Calculated properties

Compound & Symmetry & Case & Theory & Result \\
\hline
MnAl(HPO4)2(OH)·6H2O & P-1 & - & r2SCAN+U+rVV10 & elastic constant (C44) 22.2 GPa; elastic constant (C55) 35.9 GPa; elastic constant (C66) 20.5 GPa; elastic constant (C14) 0.1 GPa; elastic constant (C15) 2.2 GPa; elastic constant (C16) -3.7 GPa \\
SbO(AsO4) & P2_12_12_1 & - & r2SCAN & calculated band gap 2.8 eV \\
K2NaNbSe4 (potassium sodium niobium selenide) & - & film with its surfaces parallel to the (100) planes, roughly 12 angstroms thick, using the ordered phase's crystallographic axes, outermost selenium atoms replaced by sulfur & r2SCAN & electron affinity 3.7 eV \\
Cs3AgPb2Br9 (cesium silver lead bromide) & P-3m1 & - & r2SCAN+rVV10 & field gradient Vzz (Ag) 0.41 ×10²¹ V/m²; field gradient's asymmetry (Ag) 0.00; field gradient Vzz (Pb) 0.69 ×10²¹ V/m²; field gradient's asymmetry (Pb) 0.00 \\